Simulation summary

Q: What does r²SCAN give for Pb$_{2}$S$_{3}$ [R$\bar{3}$m]?
A: The transparency bandwidth above the lowest plasmon energy is 0.00 eV, the width of the energy window where the principal components of Re ε differ in sign is 0.00 eV, the C* (CIE L*C*h) is 45, the color coordinate L* is 80, the redness (a*) is -6 and the CIE b* is 45.

Task: estimate the r2SCAN+SOC result for ZrSeS [P3m1] (remark: The undoped crystal's own electrons and holes change the coefficient by 10 μV/K or more up to 10¹⁹ per cm³ at 900 K, and the second set's often at heavier doping and lower temperature too. Those values hang on the gap, and on giving electrons and holes the same relaxation time. r2SCAN usually makes a gap too narrow. HSE06 gives these bands a gap of 1.19 eV).
Answer: ratio of a-axis electrical conductivity to relaxation time at 600 K without doping 0.0050 ×10¹⁸ per Ω m s, ratio of a-axis electrical conductivity to relaxation time at 900 K without doping 0.14 ×10¹⁸ per Ω m s, undoped electrical conductivity over relaxation time along the c axis at 600 K 0.0022 ×10¹⁸ per Ω m s and undoped electrical conductivity over relaxation time along the c axis at 900 K 0.059 ×10¹⁸ per Ω m s

Task: estimate the r2SCAN with HSE06 band edges result for C$_\text{O}$ in wurtzite BeO (under the most favorable growth conditions for the defect).
Answer: defect formation energy at mid-gap 4.82 eV

Q: What does r²SCAN give for PuRhIrGe$_{2}$ [I$\bar{4}$m2]?
A: The plasma frequency is 3.12 eV, the Fermi-surface rms average of v$_{F}$ is 3.61 ×10⁵ m/s, the λ × ρ$_{0}$ is 23.2 ×10⁻¹⁶ Ω m², the smallest intraband plasma frequency is 2.66 eV, the ω$_{p}$,max is 3.89 eV and the electrical resistivity times electron mean free path (ρ·λ) for transport along the best axis is 17.3 ×10⁻¹⁶ Ω m².

Q: What does r²SCAN give for Li$_{5}$AlS$_{4}$ [P2$_{1}$/m]?
A: The m$_{e}$* along b is 0.35 m_0, the m$_{e}$* (⊥ ab) is 0.41 m_0 and the effective electron mass in the a direction is 1.7 m_0.

Task: estimate the GGA-PBEsol result for Ba2SrRuS6 [R-3] (remark: not the ground state).
Answer: heat of formation -1.2 eV/atom

Task: estimate the GFN1-xTB (tight binding) result for GeSi$_{10}$C$_{5}$ [P3m1] (under 12 GPa).
Answer: electronic DOS in a window of about ±0.4 eV centered on the Fermi energy 0.266 states/eV per atom

Q: What does HSE give for AgIn(HPO$_{4}$)$_{2}$ [P2$_{1}$/c]?
A: The computed direct gap E$_{g}$^dir is 4.48 eV and the computed band gap including spin-orbit coupling is 4.39 eV.

Q: What does r2SCAN with HSE06 band edges give for VNi$_{2}$ in contact with Si(111) (remark: this method failed its lab check)?
A: The Schottky barrier to the conduction band is 0.54 eV and the Schottky barrier to the valence band is 0.58 eV.

Q: What does mTASK give for Ba$_{3}$BeN$_{2}$O [P4/mmm]?
A: The average electron effective mass is 0.75 m_0.

Task: estimate the r²SCAN result for V$_{12}$W$_{3}$Mo [P4/mmm].
Answer: on-site magnetic moment m_Mo -0.04 μB

Task: estimate the r2SCAN+rVV10 result for Bi$_{2}$SnTe$_{4}$ [R$\bar{3}$m].
Answer: mean Bi Bader volume 27.6 Å³, mean Sn Bader volume 25.3 Å³ and mean Te Bader volume 39.5 Å³

Q: What does r²SCAN give for CaScZn$_{17}$ [R3m]?
A: The N(E$_{F}$) is 0.24 per eV per atom.

Task: estimate the r²SCAN result for YBi$_{2}$WO$_{8}$ [Cmmm].
Answer: 4d orbital population per Y atom (occupied states) 1.1, barycentre of the filled part of the Y 4d band referenced to the Fermi energy -3.70 eV, 6s orbital population per Bi atom (occupied states) 1.6, barycentre of the filled part of the Bi 6s band referenced to the Fermi energy -8.46 eV, 6p orbital population per Bi atom (occupied states) 1.2 and barycentre of the filled part of the Bi 6p band referenced to the Fermi energy -4.73 eV

Q: What does r²SCAN give for Mn$_{5}$B$_{3}$ [I4/mcm]?
A: The ε$_{2}$^inter(3 eV) is 17 and the ε$_{2}$^inter(5 eV) is 10.

Task: estimate the r²SCAN result for Mn$_{3}$Pd$_{5}$ [Cmmm] (T = 300 K).
Answer: median free path of the heat carriers 12 nm, median heat-carrier speed 2.4 km s⁻¹ and median phonon scattering time for heat-carrying modes 5.0 ps

Q: What does r²SCAN give for Sr2Zn5Si3 [P4mm]?
A: The ε$_{2}$^inter(3 eV) is 20 and the ε$_{2}$^inter(5 eV) is 7.0.

Q: What does HSE give for CuSnPTe [R3m]?
A: The volume per atom is 26 Å^3/atom.

Q: What does r²SCAN give for Ba$_{6}$Al$_{5}$N [R$\bar{3}$c]?
A: The plasma frequency is 0.91 eV, the Fermi-surface rms average of v$_{F}$ is 1.52 ×10⁵ m/s, the λ × ρ$_{0}$ is 98.3 ×10⁻¹⁶ Ω m², the smallest intraband plasma frequency is 0.76 eV, the ω$_{p}$,max is 1.16 eV and the electrical resistivity times electron mean free path (ρ·λ) for transport along the best axis is 64.4 ×10⁻¹⁶ Ω m².

Task: estimate the r²SCAN result for AgScZrS$_{4}$ [Imma].
Answer: maximum polar-mode LO frequency ω$_{LO}$ 368 cm-1

Q: What does r2SCAN+rVV10 give for a-La$_{19}$Ta$_{9.7}$Al$_{5.4}$Hf$_{1.8}$O$_{64.2}$ (remark: a learned potential made the glass; this method failed its lab check; its conductivities tend to be low)?
A: The vibrational thermal conductivity at 100 K in the Allen–Feldman model is 0.375 W/m-K, the vibrational thermal conductivity at 150 K in the Allen–Feldman model is 0.499 W/m-K, the vibrational thermal conductivity at 200 K in the Allen–Feldman model is 0.588 W/m-K, the vibrational thermal conductivity at 250 K in the Allen–Feldman model is 0.650 W/m-K, the vibrational thermal conductivity at 400 K in the Allen–Feldman model is 0.749 W/m-K and the vibrational thermal conductivity at 500 K in the Allen–Feldman model is 0.780 W/m-K.

Task: estimate the r²SCAN result for NbCo [Pnma].
Answer: ρλ figure of merit along the worst transport axis 34.7 ×10⁻¹⁶ Ω m²

Task: estimate the G0W0@r2SCAN result for LiBC [P6$_{3}$/mmc].
Answer: computed smallest vertical QP gap minus fundamental QP gap (G₀W₀ without e–h interaction) 0.34 eV

Q: What does r2SCAN+rVV10 give for Sr$_{8}$AuSb$_{5}$ [I$\bar{4}$]?
A: The electron effective mass in the ab plane is 3.0 m_0 and the electron mass parallel to the c-axis is 2.3 m_0.

Q: What does r2SCAN+rVV10 give for the P4$_{1}$2$_{1}$2 SiO$_{2}$(100)/I$\bar{4}$2m Cu$_{2}$ZnSiTe$_{4}$(110) interface?
A: The closest atomic contact across the interface is 1.96 Å.

Task: estimate the r²SCAN result for the (111) surface of FeAl3 [P42/mnm] (ending in Al over 2 Al, from the bulk band edges).
Answer: surface electron affinity χ 4.2 eV

Task: estimate the r²SCAN result for TiCoGe [P-62m].
Answer: B$_{0}$ 168 GPa

Task: estimate the r²SCAN result for MgPd$_{4}$Ag$_{4}$ [I4/mmm].
Answer: ε$_{2}$^inter(3 eV) 9.5 and ε$_{2}$^inter(5 eV) 4.1

Task: estimate the r²SCAN result for Rb2Pt3US6 [Fmmm].
Answer: shear modulus G 12.3 GPa, Young modulus 32.4 GPa, transverse contraction ratio 0.31, volumetric mass density 6.46 g/cm3, incompressibility K 23.6 GPa and Ranganathan–Ostoja-Starzewski anisotropy index 1.2

Q: What does HSE give for Ru$_\text{V}$ in cubic ZrV$_{2}$O$_{7}$ [Pa$\bar{3}$] (substituted fraction x = 1/8)?
A: The net spin magnetization integrated over the cell is 1 μB and the largest single-site spin moment (m$_{max}$) is 0.588 μB.

Task: estimate the r2SCAN+rVV10 result for AuGa5Te8 [C2].
Answer: elastic stiffness constant C$_{44}$ 28.1 GPa, elastic stiffness constant C$_{55}$ 13.8 GPa, elastic stiffness constant C$_{66}$ 28.3 GPa, elastic stiffness constant C$_{15}$ 0.2 GPa, elastic stiffness constant C$_{25}$ 0.0 GPa and elastic stiffness constant C$_{35}$ -0.1 GPa

Task: estimate the r²SCAN result for Hf$_{2}$V$_{3}$Ru [R$\bar{3}$m] (remark: metallic, and in good metals electrons carry most of the heat).
Answer: K/μ 3.12, speed of longitudinal sound waves 5.03 km s⁻¹, shear sound velocity 2.39 km s⁻¹, Debye sound velocity v$_{D}$ 2.68 km s⁻¹, Debye temperature 317 K and theoretical minimum κ$_{L}$ 0.86 W/m-K